Simulation summary

Q: What does r2SCAN shifted to the HSE06 gap give for PbHg2F8 (space group I-42m)?
A: The calculated blueshift of the absorption onset from the bandgap is 0.88 eV, the photon energy at which the direct absorption coefficient reaches 10 μm⁻¹ is 3.62 eV, the α at 589 nm (direct transitions only) is 0.00 per μm and the ideal solar conversion efficiency of a 0.5 micron thick PV cell without phonon-assisted absorption is 4.4 %.

Task: estimate the r2SCAN+rVV10 shifted to the HSE06 gap result for C18H20N4O4 (space group P1).
Answer: calculated blueshift of the absorption onset from the bandgap 0.16 eV, photon energy at which the direct absorption coefficient reaches 10 μm⁻¹ 3.10 eV and α at 589 nm (direct transitions only) 0.00 per μm

Task: estimate the r2SCAN shifted to the HSE06 gap result for PtAu2F8 (space group P2_1/c).
Answer: calculated blueshift of the absorption onset from the bandgap 0.49 eV, photon energy at which the direct absorption coefficient reaches 10 μm⁻¹ 3.37 eV, α at 589 nm (direct transitions only) 0.00 per μm and ideal solar conversion efficiency of a 0.5 micron thick PV cell without phonon-assisted absorption 7.9 %

Task: estimate the r2SCAN shifted to the HSE06 gap result for Mg2PdH4 (space group C2/c).
Answer: calculated blueshift of the absorption onset from the bandgap 0.42 eV, photon energy at which the direct absorption coefficient reaches 10 μm⁻¹ 3.09 eV, α at 589 nm (direct transitions only) 0.00 per μm and ideal solar conversion efficiency of a 0.5 micron thick PV cell without phonon-assisted absorption 5.1 %